Simulation summary

Formula; Symmetry; Functional; Remark; Result
BaPbSi3O9; P-6c2; r2SCAN meta-GGA; -; "unit cell volume (28 atoms) 406.8 Å³; volume per atom 14.53 Å³"
Be3Mn4Si3O12Se; P-43n; GGA-PBEsol; not the ground state; unit cell volume (Z = 2) 573.1 Å³
rhombohedral Li12Zn3Al3Sn2; #160; GGA-PBEsol; -; "unit cell volume (hexagonal axes, 60 atoms) 931.2 Å³; volume per atom 15.52 Å³"
monoclinic Sm2MnFeO6; #14; r2SCAN meta-GGA; -; "unit cell volume (Z = 2) 232.6 Å³; volume per atom 11.63 Å³"
monoclinic MnGe3SSe3; #8; PET-OMat-S (machine-learned potential); not the ground state; "unit cell volume (Z = 2) 356.0 Å³; volume per atom 22.25 Å³"
Fe5PtNi6; Immm; EAM (force field); -; "unit cell volume (24 atoms) 271.1 Å³; volume per atom 11.29 Å³"
LaGa2N3; P-3m1; PET-OMAD-S (machine-learned potential); -; "unit cell volume 71.53 Å³; number of formula units Z 1"
rhombohedral gallium monosulfide; #166; rev-vdW-DF2; -; "unit cell volume (hexagonal axes) 262.6 Å³; number of formula units Z 6; volume per atom 21.88 Å³"